According to r²SCAN+rVV10 shifted to the HSE06 gap, LaNiI (P-3m1) has a calculated blueshift of the absorption onset from the bandgap of 0.10 eV, a direct absorption edge (α = 10 μm⁻¹) of 0.50 eV, a direct contribution to the absorption coefficient at 589 nm of 26 per μm and a η_max of an ideal 0.5 μm thick solar cell (direct transitions only) of 5.8 %. According to r²SCAN+rVV10 shifted to the HSE06 gap, KCuAsCl₆ (C2) has a calculated blueshift of the absorption onset from the bandgap of 0.11 eV, a direct contribution to the absorption coefficient at 589 nm of 0.00 per μm and a η_max of an ideal 0.5 μm thick solar cell (direct transitions only) of 10.6 %. At the r²SCAN+rVV10 shifted to the HSE06 gap level, cesium tin triiodide (Pnma) shows a calculated blueshift of the absorption onset from the bandgap of 0.06 eV, a direct absorption edge (α = 10 μm⁻¹) of 1.96 eV, a direct contribution to the absorption coefficient at 589 nm of 13 per μm and a η_max of an ideal 0.5 μm thick solar cell (direct transitions only) of 30.0 %. At the r²SCAN+rVV10 shifted to the HSE06 gap level, ordered GeTe₀.₇₅Se₀.₂₅ (P2/c) shows a calculated blueshift of the absorption onset from the bandgap of 0.13 eV, a direct absorption edge (α = 10 μm⁻¹) of 0.98 eV, a direct contribution to the absorption coefficient at 589 nm of 140 per μm and a η_max of an ideal 0.5 μm thick solar cell (direct transitions only) of 17.3 %. According to r²SCAN+rVV10 shifted to the HSE06 gap, Cd₄PoSe₃ (Pmm2) has a calculated blueshift of the absorption onset from the bandgap of 0.16 eV, a direct absorption edge (α = 10 μm⁻¹) of 2.55 eV, a direct contribution to the absorption coefficient at 589 nm of 7.2 per μm and a η_max of an ideal 0.5 μm thick solar cell (direct transitions only) of 17.2 %. At the r²SCAN shifted to the HSE06 gap+SOC level, KBi (P2₁/c) shows a calculated blueshift of the absorption onset from the bandgap of 0.05 eV, a direct absorption edge (α = 10 μm⁻¹) of 0.94 eV, a direct contribution to the absorption coefficient at 589 nm of 41 per μm and a η_max of an ideal 0.5 μm thick solar cell (direct transitions only) of 19.5 %. At the r²SCAN shifted to the HSE06 gap level, CaNpTcO₆ (P3̄1c) shows a calculated blueshift of the absorption onset from the bandgap of 0.14 eV, a direct absorption edge (α = 10 μm⁻¹) of 2.59 eV, a direct contribution to the absorption coefficient at 589 nm of 0.00 per μm and a η_max of an ideal 0.5 μm thick solar cell (direct transitions only) of 12.8 %. According to r²SCAN shifted to the HSE06 gap, BaPdF₅ (C2/c) has a calculated blueshift of the absorption onset from the bandgap of 0.06 eV, a direct absorption edge (α = 10 μm⁻¹) of 3.00 eV, a direct contribution to the absorption coefficient at 589 nm of 0.00 per μm and a η_max of an ideal 0.5 μm thick solar cell (direct transitions only) of 4.5 %. At the r²SCAN shifted to the HSE06 gap level, Cu₂HfTe₃ (C2/m) shows a calculated blueshift of the absorption onset from the bandgap of 0.24 eV, a direct absorption edge (α = 10 μm⁻¹) of 1.61 eV, a direct contribution to the absorption coefficient at 589 nm of 23 per μm and a η_max of an ideal 0.5 μm thick solar cell (direct transitions only) of 14.0 %. At the r²SCAN+rVV10 shifted to the HSE06 gap level, Tl₄La₃PuS₈ (R3̄m) shows a calculated blueshift of the absorption onset from the bandgap of 0.45 eV, a direct absorption edge (α = 10 μm⁻¹) of 4.25 eV, a direct contribution to the absorption coefficient at 589 nm of 0.00 per μm and a η_max of an ideal 0.5 μm thick solar cell (direct transitions only) of 2.3 %. At the r²SCAN+U shifted to the HSE06 gap level, Li₄FeTeO₆ (C2) shows a calculated blueshift of the absorption onset from the bandgap of 0.64 eV, a direct absorption edge (α = 10 μm⁻¹) of 5.45 eV, a direct contribution to the absorption coefficient at 589 nm of 0.00 per μm and a η_max of an ideal 0.5 μm thick solar cell (direct transitions only) of 3.0 %. At the r²SCAN+U shifted to the HSE06 gap level, Cs₂CoU₃O₁₂ (R3̄m) shows a calculated blueshift of the absorption onset from the bandgap of 0.07 eV, a direct absorption edge (α = 10 μm⁻¹) of 2.66 eV, a direct contribution to the absorption coefficient at 589 nm of 0.00 per μm and a η_max of an ideal 0.5 μm thick solar cell (direct transitions only) of 14.9 %.